Crystal; Symmetry; Method; Result
antifluorite Mg2Ge; No. 225; PET-OMAD-S (machine-learned potential); "conventional cell volume 257.1 Å³; number of atoms in the cell 12"
Na3AuBr4; No. 139; PET-OMat-S (machine-learned potential); "volume of the conventional unit cell 425.0 Å³; number of formula units Z 2"
Bi2InO4F; C2/m; DFT (r2SCAN); "unit cell volume 225.1 Å³; number of atoms in the cell 16"
ScZrRhAu; No. 99; DFT (r2SCAN); "unit cell volume 73.20 Å³; number of formula units Z 1"
CdS; No. 136; DFT (PBEsol); cell volume (8 atoms) 209.0 Å³
MgNi2Si2; No. 139; TM; cell volume (10 atoms) 135.9 Å³
Cd2STe; No. 186; DFT (PBEsol); "unit cell volume 234.4 Å³; number of formula units Z 2"
LiAlTe2; I-42d; DFT (PBE); "unit-cell volume 491.1 Å³; number of formula units Z 4; volume per atom 30.69 Å³"
Pd3Au8; No. 12; DFT (r2SCAN); volume of the unit cell (Z = 2) 368.5 Å³
HfZrN; No. 31; DFT (PBEsol); cell volume V (Z = 2) 92.33 Å³
HfTiO4; No. 65; PET-OMat-S (machine-learned potential); unit cell volume (12 atoms) 140.2 Å³
ScZrFe4; F-43m; DFT (r2SCAN); "conventional cell volume 353.3 Å³; number of atoms in the cell 24"
AgGa6Sn; No. 123; PET-MAD-S 1.6 (machine-learned potential); unit-cell volume (8 atoms) 150.9 Å³
Li2HfZr3N6; No. 8; DFT (r2SCAN); "unit cell volume 282.2 Å³; number of formula units Z 2"
Ag4ScGaB2S8; No. 5; hybrid DFT (HSE06); "volume of the unit cell 623.6 Å³; number of atoms in the cell 32; volume per atom 19.49 Å³"
LiIn3As2Te2; P-4m2; PET-OMat-S (machine-learned potential); volume of the unit cell (8 atoms) 253.4 Å³